First-principles data

When rhombohedral Mg$_2$Fe$_3$Ga (R-3m, #166) is calculated with TPSS (remark: another spin order may be lower), the net magnetic moment is 6.56 μB per formula unit. We ran r²SCAN on orthorhombic Ti$_2$MoCr (Pmma, #51) and found that its total spin moment is 0.00 μB per formula unit. We ran HSE on orthorhombic Ni$_3$Fe (Pmmm, #47) and found that its net moment per formula unit is 5.57 μB. We ran LDA on trigonal Fe$_3$Co$_4$Ni$_2$Ga$_3$ (P-3m1, #164) (remark: another spin order may be lower) and found that its total magnetic moment per formula unit is 13.12 μB. When tetragonal Hg$_2$SiTe$_4$ (I-4, #82) is calculated with r2SCAN+rVV10, the magnetic moment is 0.00 μB/formula unit. We ran r²SCAN on Mn2AlB (Cmcm) and found that its total spin moment is 0.00 μB/formula unit. When Fe4TeSeO12 (Cmmm) is calculated with HSEsol (remark: another spin order may be lower), the magnetic moment is 4.00 μB/formula unit. We ran r²SCAN on monoclinic Yb$_2$PdCu$_2$Zn$_4$ (C2/m, #12) and found that its magnetic moment per formula unit is 0.00 μB. We ran r²SCAN on tetragonal La$_4$Mg (I4/mmm, #139) and found that its net moment per formula unit is 0.7 μB. When tetragonal Ba$_2$ScMoO$_6$ (I4/mmm, #139) is calculated with r2SCAN+U, the total spin moment is 0.00 μB/formula unit. We ran LDA on tetragonal Nd$_2$InTl (P4/mmm, #123) (remark: another spin order may be lower) and found that its total magnetic moment is 7.45 μB per formula unit. When trigonal MnAg$_3$In$_2$ (P-3m1, #164) is calculated with r²SCAN, the total magnetic moment per formula unit is 0.00 μB. When pyrochlore thulium stannate is calculated with r²SCAN (remark: 4f moments left out), the net magnetic moment is 0.00 μB per formula unit. We ran r²SCAN on AuCrS2 (P63/mmc) and found that its net moment per formula unit is 0.00 μB. When monoclinic LiCdCl$_3$ (C2/m, #12) is calculated with r²SCAN, the total spin moment is 0.00 μB per formula unit. We ran r2SCAN+rVV10 on rhombohedral K$_3$Sc$_3$PaS$_8$ (R-3m, #166) and found that its total magnetic moment is 1.00 μB per formula unit. When orthorhombic Ca$_5$In$_2$As$_6$ (Pbam, #55) is calculated with r²SCAN, the total magnetization per formula unit is 0.00 Bohr magnetons. When trigonal tin antimonide (SnSb) (P-3m1, #164) is calculated with r2SCAN+rVV10, the magnetic moment per formula unit is 0.00 μB. We ran GGA-PBEsol on CoFe (Cmmm) and found that its total magnetic moment is 4.34 μB/formula unit. We ran r²SCAN on orthorhombic CrFe$_2$AlB$_4$ (Pmmm, #47) (remark: the magnetic order is undecided) and found that its magnetic moment is 0.00 μB per formula unit. When rhombohedral La$_3$YN$_4$ (R-3m, #166) is calculated with r²SCAN, the magnetic moment is 0.00 μB per formula unit. When hexagonal Fe$_3$Al$_2$Ge (P6$_3$/mmc, #194) is calculated with r2SCAN+rVV10, the magnetic moment per formula unit is 0.00 μB. We ran rev-vdW-DF2 on NaAcBi2Te (P4/nmm) and found that its net magnetic moment is 0.00 μB per formula unit. When orthorhombic Y$_3$Rh (Cmcm, #63) is calculated with r²SCAN, the net moment is 0.74 μB/formula unit. We ran GGA-PBEsol on cubic yttrium monotelluride (YTe) (Pm-3m, #221) and found that its magnetic moment per formula unit is 0.4 μB. We ran r²SCAN on CuZnMnO4 (Imma) and found that its magnetic moment is 2.00 μB/formula unit. We ran r²SCAN on orthorhombic Sr$_2$SnS$_3$F$_2$ (Pnma, #62) and found that its magnetic moment is 0.00 μB/formula unit. We ran PBE+U on monoclinic K$_3$GdF$_6$ (P2$_1$/c, #14) and found that its total magnetization per formula unit is 7.0 Bohr magnetons. When orthorhombic NbVSe$_4$ (Cmmm, #65) is calculated with LDA (remark: not the ground state), the total spin moment is 1.21 μB/formula unit. When monoclinic BaZn$_2$F$_6$ (C2/m, #12) is calculated with r²SCAN, the net magnetic moment is 0.00 μB per formula unit. When orthorhombic YNi$_2$Si (Pnma, #62) is calculated with GGA-PBEsol, the magnetic moment is 0.00 μB/formula unit. When Pb2MgCdTe2O12 (P-3) is calculated with r2SCAN+rVV10, the net magnetic moment is 0.00 μB/formula unit.